Simulation summary

Mg2Cd3S3Te2 (R3m) by r²SCAN (remark: without LO-TO splitting) -> highest zone-center phonon frequency 368 cm⁻¹
ScIrGa2 (Cmcm), +3% uniaxial strain along [010], other dimensions held by r²SCAN (remark: without LO-TO splitting) -> highest zone-center phonon frequency 229 cm⁻¹